Simulation summary

## HoCr2O5 [Cmcm]
r2SCAN+U results
bulk modulus: 164 GPa

## K3Ag5F8 [Amm2]
PET-MAD-S 1.6 (machine-learned potential) results
highest Gamma-point phonon wavenumber of the calculated cell: 324.5 cm^-1

## LuAg5 [C2/m]
r²SCAN results
avg. NN distance at the Lu site (12 neighbors): 2.996 Å

## Ca3STe2 [I4/mmm]
HSE results
remark: doubtful
conduction-band effective mass: 0.35 m0

## CaYbAg2Bi2 [P3m1]
r2SCAN+rVV10 results
Ag–Bi nearest-neighbor distance: 2.88 Å
Yb–Ag nearest-neighbor distance: 3.11 Å
Ca–Ag nearest-neighbor distance: 3.12 Å

## Bi3TeO7 [C2221]
r²SCAN results
ρ: 8.54 g/cm3
energy above the convex hull of competing phases: 136 meV per atom
cohesive energy per atom: 3.78 eV per atom
total density of states (TDOS) at EF: 0.14 per eV per atom

## ScGeSe [P4/nmm], neutral Ge-site vacancy, 24 atoms per supercell
MS-B86bl results
remark: doubtful
DOS near EF (about ±0.4 eV): 0.385 states/eV per atom

## BaO3 [Aea2]
r²SCAN results
first moment of the normalized barium partial phonon density of states: 99 cm^-1
first moment of the normalized oxygen partial phonon density of states: 374 cm^-1

## Cd2HgSeS2 [Cmc21], Cd-site vacancy, at the allowed chemical potentials that minimize its formation energy
r2SCAN+rVV10 with HSE06 band edges results
formation energy (EF = Eg/2): 1.86 eV

## La2PdAgZn4 [Amm2]
r²SCAN results
real part of the dielectric function at 633 nm: -2.6
ε2 at 633 nm: 21

## Ga5N2AsSb2 [Cm]
GGA-PBEsol results
DOS near EF (about ±0.2 eV): 0.088 states/eV per atom
Voigt–Reuss–Hill shear modulus: 42.15 GPa
Young's modulus (Voigt–Reuss–Hill average): 107.5 GPa
Poisson's ratio (Voigt–Reuss–Hill average): 0.275
longitudinal sound velocity vl (polycrystalline): 4.751 km s⁻¹
polycrystalline shear wave velocity: 2.647 km s⁻¹

## CaCu2In5 [Immm]
r²SCAN results
remark: metallic, and in good metals electrons carry most of the heat
bulk modulus divided by modulus of rigidity: 2.09
compressional wave velocity: 3.79 km s⁻¹
transverse speed of sound: 2.05 km s⁻¹
mean sound speed: 2.29 km s⁻¹
TD: 242 K
amorphous limit of the lattice thermal conductivity: 0.55 W m-1 K-1

## Ba2GeSi [Amm2]
r²SCAN results
shear modulus G: 20.6 GPa
elastic modulus (E): 51.3 GPa
Poisson's ratio ν: 0.25
ρ: 4.82 g/cm3
bulk modulus of elasticity: 33.3 GPa
AU: 1.3

## TiPt2Au [P4/mmm]
r²SCAN results
average interband contribution to Im(ε) in the 800–2500 nm range: 17

## TlLiHPO3 [C2]
r2SCAN+rVV10 results
H–P nearest-neighbor distance: 1.42 Å
P–O nearest-neighbor distance: 1.53 Å
Li–O nearest-neighbor distance: 1.91 Å
Tl–O nearest-neighbor distance: 2.65 Å

## AlYO3 [Imma]
r²SCAN results
convex hull distance ΔE_hull: 25 meV per atom
cohesive energy per atom: 6.86 eV per atom
ρ: 5.38 g/cm3
observed: AlYO3 (perovskite, Pnma): density = 5.37 g/cm³ (single crystal)